Calculated properties

compound & symmetry & case & functional & remark & result & experiment \\
\hline
K2UGeO6 & P42/m & holes & HSE06 + SOC & The holes are so heavy that they may hop rather than move in bands, which the calculation assumes & peak τ-scaled power factor σS²/τ at 300 K 6.1 ×10¹⁰ W/(m K² s); peak τ-scaled power factor σS²/τ at 600 K 9.2 ×10¹⁰ W/(m K² s); peak τ-scaled power factor σS²/τ at 900 K 9.5 ×10¹⁰ W/(m K² s) & - \\
intermetallic Mg4PtZn2 & #166 & - & r2SCAN & - & Pt 5d orbital occupancy per atom 9.4; E_F-referenced center of mass of the occupied Pt 5d partial DOS -3.69 eV; Zn 3d orbital occupancy per atom 10; E_F-referenced center of mass of the occupied Zn 3d partial DOS -7.88 eV & - \\
manganese cobalt germanide (Mn2Co3Ge) & #164 & at 6 GPa & rVV10 & - & volume per atom 11.6 Å3/atom & - \\
yttrium palladium antimonide (Y2Pd6Sb3) & #189 & - & r2SCAN & metallic, and in good metals electrons carry most of the heat & K/G 4.31; longitudinal sound velocity 3.98 km s⁻¹; shear sound velocity 1.68 km s⁻¹; Debye-averaged speed of sound 1.90 km s⁻¹; T_D 206 K; κ_L,min 0.54 W m⁻¹ K⁻¹ & - \\
BiSb2Se5 & #12 & - & r2SCAN+rVV10 & - & theoretical band gap 0.84 eV & - \\
MgZnGe & P63/mmc & - & HSE06 & - & theoretical band gap 0.00 eV & - \\
titanium manganese telluride (TiMnTe4) & #164 & - & r2SCAN & - & N(E) within ~0.2 eV of E_F 0.489 states/eV per atom; spin polarization ratio near the Fermi energy 52.89 %; largest atomic spin magnetic moment 3.621 Bohr magnetons & - \\
indium hafnium nitride (InHf4N3) & #194 & - & r2SCAN & - & In 5s PDOS at E_F (states/eV/In atom) 0.028; In 5p PDOS at E_F (states/eV/In atom) 0.097; Hf 5d PDOS at E_F (states/eV/Hf atom) 0.35; N 2p PDOS at E_F (states/eV/N atom) 0.054 & - \\
lithium magnesium fluoride (Li2Mg3F8) & #64 & - & r2SCAN & - & b-axis hole mass m_h,b 2.4 mₑ; effective mass of holes in the c direction 26 mₑ; a-axis hole effective mass 26 mₑ & - \\
KTaO3 & R-3 & - & optB88-vdW & - & theoretical band gap 4.64 eV & KTaO3 (cubic perovskite, Pm-3m): band gap 3.62 eV (286 K, second of two analyses of same data, Faraday effect) \\
FeS6F2 & #2 & - & HSE06 & - & electronic dielectric constant 4.31; refr. index 2.07; refractive index anisotropy (Δn) 0.413; reflectivity below the band gap 0.122; electronic polarizability 20.8 Å³ per formula unit & - \\
cubic pyrochlore Ca2Ta2O7 & - & hole-type charge carriers & HSE06 + SOC & - & thermoelectric power (TEP) at 600 K with doping of 1e+18 per cubic centimetre 782 uV/K; thermoelectric power (TEP) at 600 K with doping of 1e+19 per cubic centimetre 584 uV/K; thermoelectric power (TEP) at 600 K with doping of 1e+20 per cubic centimetre 386 uV/K; thermoelectric power (TEP) at 600 K with doping of 1e+21 per cubic centimetre 194 uV/K & - \\
BFCl2 & #63 & at 6 GPa & HSE06+D3 & - & longest B–neighbour distance in the first coordination sphere 1.319 Å; volume change -32.04 % & - \\
vanadium iridium silicide (VIrSi) & #62 & - & r2SCAN & - & largest sphere-integrated spin magnetic moment 1.80 Bohr magnetons; avg. spin splitting (VBM − 1 eV to VBM) 0.047 eV; average spin splitting in the lowest 1 eV of unoccupied states 0.060 eV; largest transport spin polarization 7 %; total energy of the lowest non-AM ordering minus that of the lowest AM ordering 37 meV per magnetic atom & - \\
Y2TeO6 & P212121 & electrons & r2SCAN + SOC & - & thermoelectric power (TEP) at 900 K with doping of 1e+18 per cubic centimetre -576 uV/K; thermoelectric power (TEP) at 900 K with doping of 1e+19 per cubic centimetre -378 uV/K; thermoelectric power (TEP) at 900 K with doping of 1e+20 per cubic centimetre -190 uV/K & - \\
I41/amd Sn(100) on R3m BaTiO3(11-20) & - & - & r2SCAN+rVV10 & - & shortest nearest-neighbor distance across the interface 2.14 Å; dipole potential step across the interface 0.618 eV & - \\
magnesium mercury telluride (Mg3HgTe4) & #215 & at 2 GPa & TASK & - & theoretical lowest direct bandgap 2.047 eV & - \\
BaBiSe2F & #129 & - & r2SCAN shifted to the HSE06 gap + SOC & - & real part of the refractive index at 589 nm with the electric field perpendicular to c 2.92; refractive index at 589 nm for light polarized along c 2.84 & - \\
potassium mercury protactinium chloride (KHgPaCl6) & #163 & - & r2SCAN+rVV10 & - & Pa 5f-band center vs. VBM (occupied states) -3.00 eV; Cl 3p orbital occupancy per atom 5.3; Cl 3p-band center vs. VBM (occupied states) -3.24 eV & - \\
barium tin oxide (Ba3Sn2O7) & #139 & tin vacancy, at the defect's most favorable μ limit & r2SCAN with HSE06 band edges & - & defect formation energy at the valence band maximum (q = -2) 9.21 eV; defect formation energy at the valence band maximum (q = -3) 10.71 eV; defect formation energy at the valence band maximum (q = -4) 12.95 eV & - \\
intermetallic VPd14Ga & #123 & - & PBEsol & - & N(E) within ~0.4 eV of E_F 1.135 states/eV per atom & - \\
Pu2IBr3 & C2/m & - & r2SCAN+rVV10 & - & Pu 6d orbital occupancy per atom 1.8; Pu 5f orbital occupancy per atom 5.6; E_F-referenced center of mass of the occupied Pu 5f partial DOS -0.91 eV; I 5p orbital occupancy per atom 5.0; E_F-referenced center of mass of the occupied I 5p partial DOS -4.02 eV; Br 4p orbital occupancy per atom 5.2 & - \\
intermetallic Ba2PdSn6 & #164 & - & r2SCAN & - & width of the hyperbolic region 0.00 eV; average interband contribution to Im(ε) in the 800–2500 nm range 41 & - \\
lanthanum gallium germanide (LaGa3Ge) & #63 & - & r2SCAN & - & width of the hyperbolic region 0.00 eV; average interband contribution to Im(ε) in the 800–2500 nm range 55 & - \\
CsBiCdCl6 & P312 & - & r2SCAN+rVV10 & - & Cs 5p orbital occupancy per atom 6.0; Cs 5p-band center vs. VBM (occupied states) -6.08 eV; Bi 6s orbital occupancy per atom 2.0; Bi 6s-band center vs. VBM (occupied states) -8.58 eV; Bi 6p orbital occupancy per atom 1.8; Cd 4d orbital occupancy per atom 10 & - \\
intermetallic HfCuZn4 & #191 & - & r2SCAN & - & c-axis resistivity–mean free path product 7.732 10⁻¹⁶ Ω m² & - \\
indium antimonide (In3Sb) & #194 & - & r2SCAN+rVV10 & - & DOS at the Fermi level 0.28 per eV per atom & - \\
Na2H2P2O7·6H2O & C2/c & - & r2SCAN+rVV10 & - & principal component of the electric field gradient at the sodium site 0.32 ×10²¹ V/m²; asymmetry parameter of the electric field gradient at Na 0.37; unsigned quadrupole coupling constant (QCC) of Na 0.804 MHz; highest Na NQR frequency 0.411 MHz; principal component of the electric field gradient at the phosphorus site 5.54 ×10²¹ V/m²; asymmetry parameter of the electric field gradient at P 0.92 & - \\
lanthanum molybdenum boride (LaMoB4) & #55 & - & r2SCAN shifted to the HSE06 gap & - & zero-frequency electronic refractive index 5.27; electronic dielectric constant 27.7; 589 nm refractive index 4.08; zero-frequency electronic birefringence Δn(0) 0.345; optical anisotropy Δn (589 nm) 0.550; direct absorption onset at α = 1 μm⁻¹ 0.58 eV & - \\
lanthanum rhodium germanide (La2Rh3Ge5) & #72 & - & r2SCAN & - & magnetic moment per atom 0.00 μ_B/atom & - \\
intermetallic W2Ni6Mg3Zn & #107 & - & r2SCAN & - & volume per atom 13.0 Å3/atom & - \\
Rb3SmP2S8 & #4 & - & r2SCAN+rVV10 & - & elastic constant C46 1.9 GPa & - \\